{"compound": "rhombohedral AuBa3Pd8", "space_group": "#160", "method": "r²SCAN", "colour CIELAB (L*)": 75, "colour CIELAB (a*)": -1, "colour CIELAB (b*)": 1, "colour CIELAB (C*)": 1}